formula & space group & system & method & remark & result \\
\hline
ε-Ag$_{3}$Sn & - & single cobalt impurity atom & DFT (r2SCAN) & it replaces Ag; with a chemical potential of 0.0 eV for the replaced atom & solution energy relative to the elemental solute 0.95 eV \\
CsCl-type TaW & - & single aluminum impurity atom & DFT (r2SCAN) & it replaces W; with a chemical potential of -0.18 eV for the replaced atom & solution energy relative to the elemental solute -0.50 eV \\
HfNi4P2 & P42/mnm & dilute Al solute & DFT (r2SCAN) & it replaces Ni; with a chemical potential of -0.34 eV for the replaced atom & solution energy relative to the elemental solute -0.34 eV \\
B2 MnNi & Pm-3m, #221 & single yttrium impurity atom & DFT (r2SCAN) & it replaces Mn; with a chemical potential of -0.47 eV for the replaced atom & solution energy relative to the elemental solute 0.73 eV \\
tetragonal Sr$_{2}$Bi$_{2}$Ti$_{2}$OF$_{2}$ & I4/mmm, #139 & dilute B substitutional on O & DFT (r2SCAN) & with a chemical potential of -5.67 eV for the replaced atom & solution energy relative to the elemental solute 0.32 eV \\
B2 NiAl & Pm-3m, #221 & single selenium impurity atom & DFT (r2SCAN) & it replaces Al; with a chemical potential of -1.14 eV for the replaced atom & solution energy relative to the elemental solute 1.66 eV \\
hcp Hf & P6$_{3}$/mmc, #194 & single bismuth impurity atom & DFT (r2SCAN) & it replaces Hf & solution energy relative to the elemental solute -0.06 eV; dissolution energy at saturation 0.58 eV; solute misfit volume 1.2 Å³ per solute atom \\
theta-CuAl2 & I4/mcm & dilute Bi solute & DFT (r2SCAN) & it replaces Al; with a chemical potential of 0.0 eV for the replaced atom & solution energy relative to the elemental solute 1.63 eV \\
3R graphite (C) & - & single aluminum impurity atom & r2SCAN+rVV10 & it replaces C & solution energy relative to the elemental solute 5.88 eV; dissolution energy at saturation 6.27 eV; solute misfit volume 8.1 Å³ per solute atom; strongest impurity–vacancy binding energy (vacancy on a neighbouring site) 7.68 eV \\
Y5Pd2In4 & Pbam & dilute Cr solute & DFT (r2SCAN) & it replaces In; with a chemical potential of -1.03 eV for the replaced atom & solution energy relative to the elemental solute 0.64 eV \\
Co2B & I4/mcm & dilute Ni solute & DFT (r2SCAN) & it replaces Co; with a chemical potential of 0.0 eV for the replaced atom & solution energy relative to the elemental solute 0.03 eV \\
Ti3NbN4 & Pm-3m & dilute Mo solute & DFT (r2SCAN) & it replaces Nb; with a chemical potential of -1.65 eV for the replaced atom & solution energy relative to the elemental solute 0.09 eV \\
Ti2AlN & P63/mmc & dilute O solute on N's site & DFT (r2SCAN) & with a chemical potential of -3.98 eV for the replaced atom & solution energy relative to the elemental solute -5.23 eV \\
Ti3W & Fm-3m & dilute Si solute & DFT (r2SCAN) & it replaces W; with a chemical potential of -0.11 eV for the replaced atom & solution energy relative to the elemental solute -2.13 eV \\
Rh & Fm-3m & dilute Si solute & DFT (r2SCAN) & it replaces Rh & solution energy relative to the elemental solute -1.45 eV; dissolution energy at saturation 0.79 eV; solute misfit volume -1.8 Å³ per solute atom; strongest impurity–vacancy binding energy (vacancy on a neighbouring site) 0.03 eV \\
rhombohedral Nb$_{6}$Zn$_{7}$ & R-3m, #166 & single aluminum impurity atom & DFT (r2SCAN) & it replaces Zn; with a chemical potential of -0.38 eV for the replaced atom & solution energy relative to the elemental solute -1.05 eV \\